HSE06 gives the (110) surface of Ca₅AuZn₄ (P4/mmm) (film 5.1 angstroms in thickness) a theoretical band gap E_g of 0.00 eV.
r2SCAN predicts that La₁₄Co₃Pt₆ (P3m1) has a theoretical band gap E_g of 0.00 eV.
r2SCAN+rVV10 gives AgPt2Se4 (P2/m) a theoretical band gap E_g of 0.20 eV.
r2SCAN predicts that Ca₃Ni₃Ga₈ (Immm) has a theoretical band gap E_g of 0.00 eV.
HSE06 gives AlP (aluminum phosphide) (P4₂/mnm) a theoretical band gap E_g of 2.51 eV. Measurements on AlP (F-43m) find a band gap of 2.45 eV (300 K).
GW (G0W0 from r2SCAN) predicts that BiTa3O9 (P21/m) has a theoretical band gap E_g of 4.56 eV.
HSE06 predicts that Ag3PdF6 (P21/c) has a theoretical band gap E_g of 1.76 eV.
HSEsol predicts that AgCuAu₂Sn₂ (Cmme) has a theoretical band gap E_g of 0.00 eV.